First-principles data

[r²SCAN+DMFT at 600 K with J = 0.2 eV] cubic perovskite strontium chromite, j: 0.2, double counting: following, bands: r2scan, kelvin: 600 (remark: with mostly assumed scattering): electronic contribution to the thermal conductivity of the paramagnetic phase at 600 K (DMFT) = 15.5 W/(m·K)